| crystal | space group | case | method | remark | result |
|---|---|---|---|---|---|
| AgZnVO4 | I-4 | - | DFT (r2SCAN) | - | largest linear electro-optic coefficient 3.76 pm/V; largest EO figure of merit n³r 28.3 pm/V; largest electro-optic n³r normalised to the permittivity along the field 3.52 pm/V |
| R-phase bismuth ferrite | - | (10-10)-plane biaxial strain: -1% | hybrid DFT (HSE06) | - | lowest zone-center optical phonon frequency (negative if imaginary) 74.43 cm⁻¹ |
| ScMgAu2Ga2 | No. 164 | - | DFT (r2SCAN) | - | volume per atom 17.9 Å³ per atom |
| Y4NiIr3 | No. 47 | - | DFT (r2SCAN) | - | N(EF) with SOC 0.43 per eV per atom; cohesive energy per atom with spin-orbit coupling (SOC) 5.73 eV atom⁻¹ |
| Ag2Si2O5 | No. 60 | p-type carriers | r2SCAN+SOC | - | highest power factor normalised by the relaxation time at 300 K 10 ×10¹⁰ W/(m K² s); highest power factor normalised by the relaxation time at 600 K 15 ×10¹⁰ W/(m K² s); highest power factor normalised by the relaxation time at 900 K 14 ×10¹⁰ W/(m K² s) |
| Li2HgGeTe4 | No. 121 | - | DFT (PBEsol) | - | elastic constant C13 22.45 GPa; elastic constant C33 33.45 GPa; elastic constant C44 7.12 GPa; Poisson's ratio νH in the Hill approximation 0.358; aggregate compressional wave velocity VP 2.731 km/s; S-wave velocity of the polycrystalline material 1.284 km/s |
| Sb(0001) (R-3m)/La2Zr2O7(110) (Fd-3m) interface | - | - | r2SCAN+rVV10 | this method failed a lab check: work of separation | work of separation 0.28 J m⁻² |
| FeCuSb | P4/nmm | - | DFT (r2SCAN) | - | vibrational contribution to the free energy at 50 K 27 meV/atom; vibrational contribution to the free energy at 100 K 22 meV/atom; vibrational contribution to the free energy at 200 K 2 meV/atom; vibrational contribution to the free energy at 298 K -31 meV/atom; vibrational contribution to the free energy at 600 K -173 meV/atom; vibrational contribution to the free energy at 1000 K -421 meV/atom |
| MnCu | No. 129 | - | DFT (r2SCAN) | - | volume per atom 12.9 Å³ per atom |
| GaAl4B3Sb8 | Cm | - | DFT (PBEsol) | - | volume per atom 24.7 Å³ per atom |
| PdPtZn3Sn2 | No. 194 | - | DFT (r2SCAN) | - | shear modulus of elasticity 39.0 GPa; E 105 GPa; ν 0.35; mass per unit volume 9.61 g/cm3; hydrostatic bulk modulus 114 GPa; universal anisotropy index A^U 0.23 |
| Al2MoO6 | No. 136 | - | DFT (r2SCAN) | - | ΔEf -2.71 eV atom⁻¹ |